First-principles data

| Crystal | Space group | Functional | Result |
|---|---|---|---|
| NbMnB4 | Pbam | r2SCAN | largest spin moment within a sphere 1.82 μB; best other order less best altermagnet -13 meV per magnetic atom |
| NiTiGe | No. 62 | r2SCAN | elongation of the equilibrium shape 1.01; flatness of the equilibrium shape 1.07; share of the equilibrium shape on its main form of face 22 %; mean surface energy of the equilibrium shape 2.03 J/m²; formation energy of a 5 nm particle -0.482 eV per atom; sphericity of the equilibrium shape 0.95 |
| CoTa3S6 | P6322 | r2SCAN | volume 17.4 Å³/atom |
| Fe2Pt | C2/m | r2SCAN | plasma frequency 5.69 eV; rms Fermi velocity 5.28 ×10⁵ m/s; resistivity times mean free path 11.1 ×10⁻¹⁶ Ω m²; lowest plasma frequency 5.56 eV; highest plasma frequency 5.81 eV; resistivity times mean free path along best axis 9.81 ×10⁻¹⁶ Ω m² |
| GdFeO3-type TiYO$_3$ | - | r²SCAN+U | mean linear thermal expansion at 300 K 9.6 ppm/K; mean linear thermal expansion from 300 to 1000 K 11.0 ppm/K; fully quasi harmonic thermal expansion at 300 K 10.1 ppm/K; mean Gruneisen parameter at 300 K 1.83; thermal pressure at 300 K 5.2 MPa/K; zero point swelling 0.77 % of volume |
| Be$_4$VNb$_3$B$_4$(30-31) surface | No. 187 | r2SCAN | surface energy 3.50 J/m2 |
| Sb$_3$TeSe$_6$ | No. 11 | r²SCAN+rVV10 | electrons per atom (filled shells, Sb 5s) 1.9; band centre from the Fermi level (filled shells, Sb 5s) -9.12 eV; electrons per atom (filled shells, Sb 5p) 2.5; electrons per atom (filled shells, Te 5s) 1.9; band centre from the Fermi level (filled shells, Te 5s) -12.48 eV; electrons per atom (filled shells, Te 5p) 3.5 |
| Bi$_2$AuPt$_7$Sb$_2$ | No. 139 | r2SCAN | energy of formation -0.22 eV/atom |